DFT results

## NaLiSO4 in I-4
HSE06 hybrid DFT results
theoretical band gap: 7.57 eV

## PrCu2Si2 (praseodymium copper silicide) in I4/mmm, tetragonal
phonons alone in r²SCAN, at 300 K results
electron MFP at 300 K from r²SCAN: 16.2 nm

## BiHgSn2F4 (bismuth mercury tin fluoride) in P-1, triclinic
r2SCAN meta-GGA results
formation energy from the elements: -1.73 eV/atom

## Na2CrO4 (sodium chromium oxide) in Cmcm, orthorhombic
r²SCAN+rVV10 results
net spin moment: 0.00 Bohr magnetons per atom